DFT results

Pu2O5 (C2/c, monoclinic) / r2SCAN meta-GGA / hole effective density of states (Nv) at room temperature 3e+19 cm^-3 / energy separation to the next valence band of the same spin 0.54 eV / energy distance to the opposite-spin VBM 1.61 eV
Al2SnO(BO3)2 (R32, rhombohedral), electrons as charge carriers / HSE06+SOC / S at carrier concentration 1e+18 cm⁻³ and T = 600 K -758 μV K⁻¹ / S at carrier concentration 1e+19 cm⁻³ and T = 600 K -560 μV K⁻¹ / S at carrier concentration 1e+20 cm⁻³ and T = 600 K -362 μV K⁻¹ / S at carrier concentration 1e+21 cm⁻³ and T = 600 K -168 μV K⁻¹
SrEu2NpO6 (C2/m) / r2SCAN meta-GGA / bulk/shear modulus ratio 2.51 / longitudinal elastic wave velocity (vl) 4.45 km/s / shear wave velocity 2.27 km/s / average sound speed v_avg 2.54 km/s / Debye temperature (ΘD) 300 K / minimum lattice thermal conductivity 0.78 W/mK
CeYSbI2 (P3m1) / r2SCAN+rVV10 / E_f -1.51 eV atom⁻¹
WC-type TaN / r2SCAN meta-GGA / mean phonon frequency ⟨ω⟩ for Ta atoms 205 cm⁻¹ / mean phonon frequency ⟨ω⟩ for N atoms 559 cm⁻¹
Ba3Ti2VO9 (C2/m, monoclinic) / HSE06 hybrid DFT / max. abs. magnetic moment per V atom (within atomic spheres) 0.78 μB
SnTe5 (P2/m) / r2SCAN+U+rVV10 / shear modulus μ 13 GPa / E 34 GPa
LaCoIn2 (Cmcm, orthorhombic) / r2SCAN meta-GGA / interband part of Im ε(ω) at a photon energy of 3 eV 18 / interband part of Im ε(ω) at a photon energy of 5 eV 7.2
Y3TaO7 (C2221, orthorhombic), substitutional Fe on the Ta site / r2SCAN with HSE06 band edges (remark: further charges may be stable) / ε(2-/3-) − Ev 3.98 eV / Ec − ε(2-/3-) 1.16 eV
γ-TaON, antisite N on the O sublattice, site multiplicity 4, Wyckoff letter i, coordinates 0.36, 0, 0.79 / r2SCAN with HSE06 band edges / N_unpaired (q = +3) 0.00 / N_unpaired (q = +2) 1 / N_unpaired (q = +1) 0.00 / N_unpaired (q = -1) 0.00
Tl3CeBr7 (Cm, monoclinic) / r2SCAN+rVV10 / electric field gradient (EFG) Vzz at cerium nuclei 3.17 ×10²¹ V/m² / ηQ(Ce) 0.55
BaFe2(P2O7)F2 (Pmmn, orthorhombic) / r2SCAN+U / bulk/shear modulus ratio 2.35 / longitudinal elastic wave velocity (vl) 5.71 km/s / shear wave velocity 2.97 km/s / average sound speed v_avg 3.33 km/s / Debye temperature (ΘD) 417 K / minimum lattice thermal conductivity 1.2 W/mK
SrCu4Si2 (Cmmm, orthorhombic) / r2SCAN meta-GGA / ħω_p (intraband, unscreened) 6.29 eV / minimum unscreened ħω_p over polarizations 5.92 eV / position of the lowest plasmon resonance 14.44 eV / −ε′/ε″ (633 nm) 0.43 / solar absorptance at zero transmittance 38 % / daylight transmittance of a 10 nm film 41 %
ordered Ga0.2Al0.8P (I-4, tetragonal) / r2SCAN meta-GGA / lowest optical phonon frequency at Γ (imaginary shown as negative) 142.7 cm⁻¹ / mean clamped-ion dielectric constant 7.702 / isotropically averaged refractive index n(λ → ∞) 2.775 / birefringence (ne − no) -0.001
BaO (P63/mmc, hexagonal) / HSE06 hybrid DFT / theoretical smallest valence-to-conduction band separation at the same k-point 3.49 eV / theoretical band gap with SOC 3.47 eV; vs measured: BaO (Fm-3m): band gap = 4.2 eV (single crystal); BaO (NaCl type, Fm-3m): smallest direct gap = 3.98 eV (single crystal, 2 K, direct gap at X point)
Ag5PdBr8 (I-4, tetragonal) / r2SCAN+rVV10 / E_f -0.34 eV atom⁻¹
HfZrRh2Pd2Ag2 (Pmmm, orthorhombic), m/n superlattice, m = 2, n = 2 / r2SCAN meta-GGA / optical reflectivity at a wavelength of 589 nm 59.94 % / real refractive index (589 nm) 5.636 / extinction coefficient at 589 nm 3.498 / real refractive index (193 nm) 1.153 / extinction coefficient at 193 nm 2.001
CSe2 (P42/mnm, tetragonal), at 4.5 GPa / GLLB-SC / conduction-band effective mass 0.56 m0
LiBe5NOF12 (Cm, monoclinic) / HSE06+D3 / magnetic moment per atom 0.00 Bohr magnetons per atom
Cs2CAs2 (C2/m) / DFT (PBEsol) (remark: doubtful) / conduction-band effective mass 0.84 m0
Y5In2Bi (I4/mcm, tetragonal) / r2SCAN meta-GGA / g(EF) 0.69 per eV per atom
C6H6NNaO3S (P21/c, monoclinic) / r2SCAN+rVV10 / out-of-plane distance between a layer's outermost nuclei 13.40 Å / interlayer d-spacing of the bulk 13.66 Å / distance of closest approach between atoms of different layers 2.34 Å
rhombohedral CaCO3(0001) deposited on cubic Si(111) / r2SCAN+rVV10 / minimum interfacial distance 1.75 Å
beta-Ca3Al2N4, neutral Ca-site vacancy, Wyckoff 4e, x = 0, y = 0.1, z = 0.25, calcium-rich growth conditions / r2SCAN meta-GGA / formation energy of the unrelaxed defect 6.66 eV